compound, space group, functional, hole-band spin splitting [meV], spin-splitting parameter α of the valence band [eV Å], magnitude of the conduction-band spin splitting [meV], spin-splitting parameter α of the conduction band [eV Å]
tetragonal K2BaPa2O7, #139, r²SCAN+SOC, 0.00, 0.00, 0.00, 0.00
CsKSnO3, Cmcm, r²SCAN+SOC, 0.00, 0.00, 0.00, 0.00
tetragonal Cs2GaF5, #123, r²SCAN+SOC, 0.00, 0.00, 0.00, 0.00
monoclinic Sr2IrNbO6, #12, r²SCAN+SOC, 0.00, 0.00, 0.00, 0.00